Compound & Symmetry & Case & Functional & Result \\
\hline
MgHgSi2As4 & I-4 & Cu on Mg's site & the study of a defect (r2SCAN, against HSE06's band edges) & defect's formation energy in mid-gap, under the growth that favours it 0.28 eV; defect's formation energy in mid-gap on its cheapest site, under the growth that favours it 0.28 eV \\
Aurivillius-phase calcium bismuth tantalate & Cmc2$_{1}$, #36 & copper interstitial & the study of a defect (r2SCAN, against HSE06's band edges) & defect's formation energy in mid-gap, under the growth that favours it 1.45 eV; mid-gap cost of interstitial Cu from its element 1.45 eV \\
Cd$_{3}$BeO$_{4}$ & Pmn2$_{1}$, #31 & cadmium-site sodium & the study of a defect (r2SCAN, against HSE06's band edges, with one trapped carrier's self-interaction removed) & defect's formation energy in mid-gap, under the growth that favours it 0.90 eV; defect's formation energy in mid-gap on its cheapest site, under the growth that favours it 0.90 eV \\
SrNb$_{8}$O$_{14}$ & Pbam, #55 & lithium interstitial & the study of a defect (r2SCAN, against HSE06's band edges) & defect's formation energy in mid-gap, under the growth that favours it -0.04 eV; interstitial's formation energy in mid-gap, from its element -1.82 eV \\
YMoN$_{3}$ & C2/c, #15 & yttrium-site magnesium & the study of a defect (r2SCAN, against HSE06's band edges) & defect's formation energy in mid-gap, under the growth that favours it 3.18 eV \\
BiCoC$_{3}$O$_{3}$ & I4$_{1}$/amd, #141 & cobalt-site nickel & the study of a defect (r2SCAN+rVV10, against HSE06's band edges) & defect's formation energy in mid-gap, under the growth that favours it 1.25 eV \\
La$_{3}$SnO$_{6}$ & R$\bar{3}$, #148 & nickel interstitial & the study of a defect (r2SCAN, against HSE06's band edges) & defect's formation energy in mid-gap, under the growth that favours it 1.29 eV; interstitial's formation energy in mid-gap, from its element 0.87 eV \\
Ag2(ClO4)(SCN) & C2/c & interstitial H & the study of a defect (r2SCAN, against HSE06's band edges, with one trapped carrier's self-interaction removed) & defect's formation energy in mid-gap, under the growth that favours it -0.41 eV \\